Calculated properties

1. Fe<sub>3</sub>Rh<sub>3</sub>Ir<sub>2</sub> in Pmmm, No. 47: r²SCAN energy above hull 71 meV/atom, cohesive energy 5.68 eV/atom, states at Fermi level 0.75 per eV per atom, unenhanced Sommerfeld coefficient 14.16 mJ/(mol K²), density 13.33 g/cm³, formation energy with spin-orbit coupling -0.111 eV/atom
2. VFeNiAl in F-43m, No. 216: r²SCAN energy above hull 61 meV/atom, cohesive energy 4.73 eV/atom, states at Fermi level 0.19 per eV per atom, unenhanced Sommerfeld coefficient 1.80 mJ/(mol K²), density 6.76 g/cm³
3. Sc<sub>6</sub>MnGa<sub>2</sub> in P-62m, No. 189: r²SCAN energy above hull 34 meV/atom, cohesive energy 4.03 eV/atom, states at Fermi level 0.64 per eV per atom, unenhanced Sommerfeld coefficient 13.59 mJ/(mol K²), density 4.05 g/cm³
4. MoCrSi<sub>4</sub> in C2/m, No. 12: r²SCAN energy above hull 24 meV/atom, cohesive energy 4.98 eV/atom, states at Fermi level 0.07 per eV per atom, unenhanced Sommerfeld coefficient 0.96 mJ/(mol K²), density 5.75 g/cm³
5. CePdGe in P6<sub>3</sub>/mmc, No. 194: r²SCAN energy above hull 32 meV/atom, cohesive energy 4.94 eV/atom, states at Fermi level 1.17 per eV per atom, unenhanced Sommerfeld coefficient 8.28 mJ/(mol K²), density 8.12 g/cm³
6. LaAu<sub>3</sub>Sn<sub>2</sub> in Immm, No. 71: r²SCAN energy above hull 39 meV/atom, cohesive energy 3.99 eV/atom, states at Fermi level 0.33 per eV per atom, unenhanced Sommerfeld coefficient 4.68 mJ/(mol K²), density 11.38 g/cm³, formation energy with spin-orbit coupling -0.543 eV/atom
7. CuPd2Te4 in C2/m: r²SCAN energy above hull 49 meV/atom, cohesive energy 3.26 eV/atom, states at Fermi level 0.57 per eV per atom, unenhanced Sommerfeld coefficient 9.38 mJ/(mol K²), density 8.08 g/cm³, formation energy with spin-orbit coupling -0.230 eV/atom
8. La<sub>2</sub>Ni<sub>3</sub>Ga<sub>2</sub> in Cmcm, No. 63: r²SCAN energy above hull 88 meV/atom, cohesive energy 4.40 eV/atom, states at Fermi level 0.64 per eV per atom, unenhanced Sommerfeld coefficient 10.57 mJ/(mol K²), density 7.58 g/cm³
9. Y2Mg3Pt4 in P21/c: r²SCAN energy above hull 26 meV/atom, cohesive energy 5.04 eV/atom, states at Fermi level 0.37 per eV per atom, unenhanced Sommerfeld coefficient 7.83 mJ/(mol K²), density 9.76 g/cm³, formation energy with spin-orbit coupling -0.987 eV/atom
10. MgCuSi in P4/nmm, No. 129: r²SCAN energy above hull 38 meV/atom, cohesive energy 3.58 eV/atom, states at Fermi level 0.28 per eV per atom, unenhanced Sommerfeld coefficient 1.98 mJ/(mol K²), density 4.10 g/cm³
11. Na<sub>3</sub>CoCr<sub>3</sub>Se<sub>8</sub> in R-3m, No. 166: r²SCAN energy above hull 47 meV/atom, cohesive energy 3.48 eV/atom, states at Fermi level 0.27 per eV per atom, unenhanced Sommerfeld coefficient 9.6 mJ/(mol K²), density 4.75 g/cm³
12. BaSrCu2Sb2 in P-3m1: r²SCAN+rVV10 energy above hull 0.0 meV/atom, cohesive energy 3.84 eV/atom, states at Fermi level 0.06 per eV per atom, unenhanced Sommerfeld coefficient 0.84 mJ/(mol K²), density 6.07 g/cm³, formation energy with spin-orbit coupling -0.834 eV/atom